Calculated properties

compound  symmetry  method  volume of the unit cell [Å³]  number of atoms in the cell  volume per atom [Å³]
AgTiZr  I4mm, tetragonal  DFT-PBEsol  111.3  6  18.56